## Dy2O3 (110) grown on CdF2 (110)
r2SCAN+rVV10 with HSE06 band edges results
remark: 4f levels left out
valence band step from CdF2 to Dy2O3: 2.20 eV
conduction band step from CdF2 to Dy2O3: 2.47 eV

## Ce5NpN6 (cerium neptunium nitride) (space group C2/m, monoclinic)
r²SCAN results
volume: 16.1 A^3/atom

## amorphous HfO2/Pb3Ir interface
r²SCAN results
remark: a learned potential made the glass; this method failed a lab check: effective work function on HfO₂
effective workfunction Φ_eff: 4.17 eV

## Li2HfF6 (lithium hafnium fluoride) (space group P-31m, trigonal)
r2SCAN shifted to the HSE06 gap results
refractive index extrapolated to infinite wavelength: 1.49
high-frequency dielectric constant: 2.22
n at 589 nm: 1.50
zero-frequency electronic birefringence Δn(0): 0.005
birefringence at 589 nm: 0.005
reciprocal dispersive power: 99

## β-Al0.75In0.5Ga0.75O3/β-Ga2O3 on β-Ga2O3(001)
a dielectric-dependent hybrid + SOC results
remark: this method failed a lab check: barrier for holes
valence band step from β-Ga2O3 to β-Al0.75In0.5Ga0.75O3: 0.112 eV

## P42/mnm SnO2(110) on Pm-3m TlBr(110)
r2SCAN+rVV10 results
work of separation per unit area: 0.807 J m⁻²
shortest nearest-neighbour distance across the interface: 2.38 Å
interface dipole (ID): 1.31 eV

## non-crystalline 66.7HfO2-33.3Sc2O3 (mol%)
r2SCAN+rVV10 results
remark: a learned potential made the glass; this method failed its lab check; its conductivities tend to be low
κAF at 100 K: 0.420 W m⁻¹ K⁻¹
κAF at 150 K: 0.608 W m⁻¹ K⁻¹
κAF at 200 K: 0.748 W m⁻¹ K⁻¹
κAF at 250 K: 0.847 W m⁻¹ K⁻¹
κAF at 400 K: 1.00 W m⁻¹ K⁻¹
κAF at 500 K: 1.05 W m⁻¹ K⁻¹

## cubic Dy2O3, Co_i center
HSE results
remark: 4f levels left out
ε(+2/+3) − Ev: 0.70 eV
Ec − ε(+2/+3): 4.78 eV
ε(+1/+2) − Ev: 3.06 eV
Ec − ε(+1/+2): 2.42 eV
ε(0/+1) − Ev: 4.55 eV
Ec − ε(0/+1): 0.93 eV

## Zr2WO7 (zirconium tungsten oxide) (space group P1, triclinic)
r2SCAN+rVV10 results
ΔEf: -3.19 eV atom⁻¹

## VMnP2 (vanadium manganese phosphide) (space group Pmc2_1, orthorhombic)
r²SCAN results
absolute value of the nuclear quadrupole coupling constant of manganese: 23.8 MHz
frequency of the uppermost Mn NQR line: 6.83 MHz

## U2Mo3Si4 (uranium molybdenum silicide) (space group P2_1/c, monoclinic)
r²SCAN results
remark: metallic, and in good metals electrons carry most of the heat
B/G ratio: 1.75
compressional wave velocity: 5.48 km s⁻¹
S-wave velocity VS: 3.12 km s⁻¹
mean sound speed: 3.47 km s⁻¹
ΘD: 403 K
minimum lattice contribution to the thermal conductivity: 0.99 W m⁻¹ K⁻¹

## HfZr3Fe4 (space group P4/mmm)
r²SCAN results
Néel transition temperature: 552 K
mean-field ordering temperature: 657 K
ΘCW: 325 K
magnon band width: 367 meV
spin-wave velocity along the slowest direction: 40 km s⁻¹

## AlCd4PTe4 (space group F-43m, cubic)
r2SCAN+rVV10 results
density: 4.22 g/cm³
decomposition energy ΔEd (compound minus competing phases): 244 meV atom⁻¹
cohesive energy (E_coh): 2.58 eV atom⁻¹

## trirutile Al2TeO6
GW (G0W0 from r2SCAN) results
calculated minimum direct band gap: 5.30 eV
quasiparticle weight at the valence band maximum: 0.80
quasi-particle pole strength at the conduction band bottom: 0.84
calculated band gap with SOC: 5.31 eV
calculated minimum vertical band gap in the presence of SOC: 5.31 eV

## a-Ni66Si34
r²SCAN results
remark: a learned potential made the glass; this method failed its lab check
total thermal conductivity at 100 K: 2.20 W m⁻¹ K⁻¹
total thermal conductivity at 150 K: 3.15 W m⁻¹ K⁻¹
total thermal conductivity at 200 K: 4.04 W m⁻¹ K⁻¹
total thermal conductivity at 250 K: 4.91 W m⁻¹ K⁻¹
total thermal conductivity at 400 K: 7.45 W m⁻¹ K⁻¹
total thermal conductivity at 500 K: 9.11 W m⁻¹ K⁻¹

## Ni-Pd compound Ni7Pd (space group Fm-3m, cubic)
r²SCAN results
total magnetic moment per atom: 0.70 μB/atom

## Zr4PdAs (zirconium palladium arsenide) (space group P4/mcc, tetragonal)
r²SCAN results
g(EF): 0.83 per eV per atom

## TiCuSi2 (space group P4/nmm)
r²SCAN results
interband ε2 at 3 eV: 16
interband ε2 at 5 eV: 14

## In2NiGeO6 (space group R3, rhombohedral), at 600 K
r2SCAN+U results
50% thermal conductivity accumulation frequency: 64 cm^-1
90% thermal conductivity accumulation frequency: 151 cm^-1

## Co-Ni-Pt compound CoNiPt (space group I4mm, tetragonal)
r2SCAN + SOC results
spin part of the magnetisation: 0.95 T

## Pm-3m Sr3BiN(110) on I-42d CuInSe2(101)
r2SCAN+rVV10 with HSE06 band edges results
valence band step from CuInSe2 to Sr3BiN: 0.668 eV
conduction band step from CuInSe2 to Sr3BiN: 0.651 eV

## GdK3P2S8 (space group P2_1, monoclinic)
r2SCAN+rVV10 results
mean Bader charge on potassium atoms: 0.85 e
mean Bader charge on gadolinium atoms: 1.95 e
mean Bader charge on phosphorus atoms: 1.64 e
mean Bader charge on sulfur atoms: -0.97 e

## HfSnO4 (hafnium tin oxide) (space group I4_1/amd, tetragonal)
HSE results
calculated direct band gap: 4.258 eV

## Ti5Sn2P2 (titanium tin phosphide) (space group Cmce, orthorhombic)
r²SCAN results
DOS(EF) (with SOC): 0.37 per eV per atom

## Na3AlAs2 (sodium aluminum arsenide) (space group Ibam, orthorhombic), holes
r2SCAN + SOC results
thermopower S with 1e+18 carriers/cm³ at 900 K: 774 μV K⁻¹
thermopower S with 1e+19 carriers/cm³ at 900 K: 577 μV K⁻¹
thermopower S with 1e+20 carriers/cm³ at 900 K: 378 μV K⁻¹
thermopower S with 1e+21 carriers/cm³ at 900 K: 180 μV K⁻¹

## AlNaP2S6 (space group Fdd2, orthorhombic)
r²SCAN results
remark: signs depend on the cell's orientation
electronic contribution to the Pockels coefficient r13: 0.76 pm/V
electronic contribution to the Pockels coefficient r33: -0.64 pm/V
electronic contribution to the Pockels coefficient r23: -0.17 pm/V
electronic contribution to the Pockels coefficient r51: 0.56 pm/V
electronic contribution to the Pockels coefficient r42: -0.14 pm/V

## Fe5Ir (space group P4/mmm)
HSE results
remark: doubtful: it includes the strain energy of another functional's geometry
ΔEf: -0.17 eV atom⁻¹

## KPO3 (space group P2_1/c, monoclinic), N_O center, site 4e at 0.16 0.04 0.14
r2SCAN with HSE06 band edges results
free-to-bound emission linewidth at 300 K (electron capture in charge state 0): 0.81 eV

## CoIr2Te6 (cobalt iridium telluride) (space group C2/m, monoclinic)
r²SCAN results
main component Vzz of the EFG tensor at Co: 1.62 ×10²¹ V/m²
EFG asymmetry (Co): 0.55
absolute value of the nuclear quadrupole coupling constant of cobalt: 16.4 MHz
frequency of the uppermost Co NQR line: 3.40 MHz

## SrSi7As10 (space group P1, triclinic)
a fit to the RPA's screening (on r2SCAN's bands) results
screening parameter μ: 1.21 Å⁻¹

## GaAl2N3 (gallium aluminum nitride) (space group Cmc2_1, orthorhombic)
G0W0 from r2SCAN (with r2SCAN's spin-orbit coupling added) results
calculated min. direct gap (G0W0, incl. SOC): 5.37 eV
calculated Eg,dir − Eg (G0W0+SOC): 0.00 eV

## PtNb2Se4S2 (space group C2/m, monoclinic)
r2SCAN+rVV10 results
5d-projected local density of states at the Fermi level per eV per platinum atom: 0.16
4d-projected local density of states at the Fermi level per eV per niobium atom: 0.33
4p-projected local density of states at the Fermi level per eV per selenium atom: 0.095
3p-projected local density of states at the Fermi level per eV per sulfur atom: 0.074